DFT results

NiFe (R-3m) | r2SCAN | total spin moment per formula unit: 3.47 μB
CuMnF4 (C2/m) | r²SCAN+rVV10 | total spin moment per formula unit: 4.00 μB
cubic Cs2AgBiBr6 | r²SCAN+rVV10 | total spin moment per formula unit: 0.00 μB
CdMn2SiO6 (P-3m1, no. 164) | PBE (remark: not the ground state) | total spin moment per formula unit: 8.0 μB
CaMnO2 (P4/mmm, no. 123) | r²SCAN-L (remark: not the ground state) | total spin moment per formula unit: 3.38 μB
Nb3CrN3 (Immm, no. 71) | r2SCAN (remark: another spin order may be lower) | total spin moment per formula unit: 1.42 μB
Zn2AlSbN4 (Pc, no. 7) | r2SCAN | total spin moment per formula unit: 0.00 μB
KCuGeP2 (I-4m2, no. 119) | r2SCAN | total spin moment per formula unit: 0.00 μB